Compound & Symmetry & Case & Functional & Remark & Result \\
\hline
monoclinic AsGa$_2$In$_2$N$_3$ & Pm, #6 & - & HSE06 & - & near-Fermi-level density of states (DOS, window half-width ≈ 0.4 eV) 0.075 states/eV per atom \\
trigonal CV$_2$ & P$\bar{3}$m1, #164 & - & rev-vdW-DF2 & doubtful: the average over energy may be far from the value at the Fermi level itself, and can even change the other way & near-Fermi-level density of states (DOS, window half-width ≈ 0.4 eV) 0.645 states/eV per atom \\
orthorhombic tungsten disilicide (WSi$_2$) & Pnma, #62 & +1.6% (001) biaxial strain, out-of-plane dimension fixed & LDA & - & near-Fermi-level density of states (DOS, window half-width ≈ 0.4 eV) 0.106 states/eV per atom; E$_{strain}$ 10.98 meV per atom; mean in-plane stress (negative in compression) 7.670 GPa \\
orthorhombic AgAu$_5$ & Cmmm, #65 & Cu$_{Ag}$, sublattice concentration 1/6 & r2SCAN & doubtful & near-Fermi-level density of states (DOS, window half-width ≈ 0.4 eV) 0.254 states/eV per atom \\
tetragonal CaNbPd$_6$ & P4/mmm, #123 & V$_{Ca}^{×}$, 32-atom simulation cell & PBEsol & doubtful & near-Fermi-level density of states (DOS, window half-width ≈ 0.4 eV) 0.630 states/eV per atom \\
trigonal discandium carbide (Sc$_2$C) & P$\bar{3}$m1, #164 & - & r²SCAN+D3(BJ)-ATM+SOC & - & near-Fermi-level density of states (DOS, window half-width ≈ 0.4 eV) 0.724 states/eV per atom \\
monoclinic CoNi$_6$PtSi$_8$ & Pm, #6 & - & r2SCAN & - & near-Fermi-level density of states (DOS, window half-width ≈ 0.4 eV) 0.265 states/eV per atom \\
trigonal N$_2$TiW & P3m1, #156 & - & r2SCAN & - & near-Fermi-level density of states (DOS, window half-width ≈ 0.4 eV) 0.561 states/eV per atom \\
hexagonal AsC$_2$PTi$_4$ & P$\bar{6}$m2, #187 & Ti$_{i}^{×}$, 32-atom simulation cell & optPBE-vdW & - & near-Fermi-level density of states (DOS, window half-width ≈ 0.4 eV) 0.450 states/eV per atom \\
Ni5InP & P4/mmm & neutral Ni vacancy (12-fold site), 28-atom cell & r2SCAN & - & near-Fermi-level density of states (DOS, window half-width ≈ 0.4 eV) 0.416 states/eV per atom \\
orthorhombic CoIrMo$_2$Ru$_2$Si$_6$ & Fmm2, #42 & - & r2SCAN & - & near-Fermi-level density of states (DOS, window half-width ≈ 0.4 eV) 0.423 states/eV per atom \\
TaNbWMo & P4mm & - & PBEsol & - & near-Fermi-level density of states (DOS, window half-width ≈ 0.4 eV) 0.711 states/eV per atom \\